KSnSb [P63mc] by r2SCAN+rVV10 -> shear elastic modulus 16 GPa, Young's modulus 40 GPa
CrF5 [Pbcm] by r2SCAN+U+rVV10 -> shear elastic modulus 10.9 GPa, Young's modulus 27.2 GPa, Poisson's ratio 0.25, theoretical density 3.16 g/cm3, bulk modulus of elasticity 16.6 GPa, universal anisotropy factor A_U 1.4
Zr5Ni2 [P63/mmc] by r²SCAN -> shear elastic modulus 25 GPa, Young's modulus 71 GPa
Y2IrAl4Ge2 [I4/mmm] by r²SCAN -> shear elastic modulus 66.8 GPa, Young's modulus 164 GPa, Poisson's ratio 0.23, theoretical density 5.98 g/cm3, bulk modulus of elasticity 101 GPa, universal anisotropy factor A_U 0.13
ScV2O6 [Cm] by r2SCAN+U+rVV10 -> shear elastic modulus 31 GPa, Young's modulus 78 GPa
Sr2Ni4GeAs3 [P-4m2] by r²SCAN -> shear elastic modulus 50.0 GPa, Young's modulus 128 GPa, Poisson's ratio 0.28, theoretical density 6.87 g/cm3, bulk modulus of elasticity 99.0 GPa, universal anisotropy factor A_U 0.23
CaCo2AsN [Cmcm] by r²SCAN -> shear elastic modulus 66.8 GPa, Young's modulus 167 GPa, Poisson's ratio 0.25, theoretical density 6.02 g/cm3, bulk modulus of elasticity 112 GPa, universal anisotropy factor A_U 0.12
Sr5Sn3 [I4/mcm] by r²SCAN -> shear elastic modulus 20.7 GPa, Young's modulus 50.2 GPa, Poisson's ratio 0.21, theoretical density 4.33 g/cm3, bulk modulus of elasticity 28.4 GPa, universal anisotropy factor A_U 0.37